{"formula": "CaGe2Te3", "sg": "#71", "xc": "WC", "remark": "doubtful", "effective mass of electrons [mₑ]": 0.11}
{"formula": "LiC4PN4F2", "sg": "#57", "xc": "r2SCAN meta-GGA", "effective mass of electrons [mₑ]": 3.70}
{"formula": "Ra2OsH6", "sg": "#225", "xc": "r2SCAN meta-GGA", "effective mass of electrons [mₑ]": 1.20}
{"formula": "In3Al2GaN6", "sg": "C2/m", "xc": "GGA-PBEsol", "remark": "doubtful", "effective mass of electrons [mₑ]": 0.30}
{"formula": "RuBrF3", "sg": "#65", "xc": "r²SCAN+rVV10", "effective mass of electrons [mₑ]": 11.00}
{"formula": "Rb2UPu2S6", "sg": "C2/m", "xc": "r²SCAN+rVV10", "effective mass of electrons [mₑ]": 9.90}
{"formula": "C14H13BrN2PdS", "sg": "#2", "xc": "r²SCAN+rVV10", "effective mass of electrons [mₑ]": 12.00}
{"formula": "Ca3Ce2NpN6", "sg": "#12", "xc": "r2SCAN meta-GGA", "effective mass of electrons [mₑ]": 10.00}